Calculated properties

[DFT-PBEsol] platinum monogermanide (PtGe) (space group P63/mmc, hexagonal), at the lattice parameters of PtSn (remark: without LO-TO splitting): ω_max(Γ) = 167 cm^-1